When Mn2FeInN (P4/mmm) is calculated with r²SCAN, the unit cell volume is 65.10 Å³, the number of formula units Z is 1 and the volume per atom is 13.02 Å³.